Mo2ReSnS8 (space group Amm2) by HSE06+D3(BJ) => theoretical energy band gap 0.0 eV
RbRhS$_2$ (space group R$\bar{3}$m) by hybrid DFT (HSE06) => theoretical energy band gap 2.2 eV
Sn$_5$Sb$_4$Se (space group I4/mmm) by r²SCAN+rVV10 => theoretical energy band gap 0.0 eV
SbNO2F6 (space group Cmmm) by r²SCAN50 => theoretical energy band gap 10.2 eV
NbCd$_3$ (space group Pm$\bar{3}$m) by r²SCAN+SOC => theoretical energy band gap 0.0 eV
ErNiC$_2$ (space group Amm2) by DFT (r2SCAN) (remark: 4f levels left out) => theoretical energy band gap 0.0 eV
TlMnTc$_2$O$_8$ (space group C2/m) by hybrid DFT (HSE06) => theoretical energy band gap 0.0 eV
LaY$_5$As$_6$ (space group C2/m) by hybrid DFT (HSE06) => theoretical energy band gap 0.0 eV
GeTe$_2$ (space group I$\bar{4}$2d) by G0W0 with spin-orbit coupling => theoretical energy band gap 0.8 eV; vs experiment: GeTe2 (phase not stated): optical gap = 0.84 eV (film, annealed at 60 °C, partly crystallised, Tauc plot)
YZn$_2$Ge (space group Amm2) by hybrid DFT (HSE06) => theoretical energy band gap 0.0 eV
MgCd$_3$S$_4$ (space group P$\bar{4}$3m) by hybrid DFT (HSE06) => theoretical energy band gap 2.6 eV
CaTa$_2$N$_4$ (space group R$\bar{3}$m) by hybrid DFT (HSE06) => theoretical energy band gap 1.5 eV
MgTiRhGa (space group F$\bar{4}$3m) by DFT-PBEsol => theoretical energy band gap 0.8 eV
Ag$_5$Al$_4$ (space group Immm), biaxially strained by +2.4% in the (010) plane by hybrid DFT (HSE06) => theoretical energy band gap 0.0 eV
TiAsH (space group P$\bar{6}$m2) by DFT (r2SCAN) => theoretical energy band gap 0.0 eV
WCr$_2$ (space group Fd$\bar{3}$m) by SCAN+rVV10 => theoretical energy band gap 0.0 eV